Calculated properties

Crystal	Space group	Theory	Electrons per atom (filled shells, Pd 4d)	Band centre from the Fermi level (filled shells, Pd 4d) [eV]	Electrons per atom (filled shells, Au 5d)	Band centre from the Fermi level (filled shells, Au 5d) [eV]
Ca2Pd2Au	Immm	DFT (r2SCAN)	9.6	-2.81	9.8	-4.61